r²SCAN+rVV10 predicts that C22H24N2O6 in P-1, triclinic has a C11 of 26.8 GPa, a C12 of 10.8 GPa, a C13 of 4.1 GPa, a C22 of 22.2 GPa, a C23 of 8.7 GPa and a C33 of 55.2 GPa. r²SCAN predicts that intermetallic GdCu4Al8 in I4/mmm, tetragonal has a C11 of 210 GPa, a C12 of 69.6 GPa, a C13 of 60.9 GPa, a C33 of 215 GPa, a C44 of 69.4 GPa and a C66 of 83.2 GPa.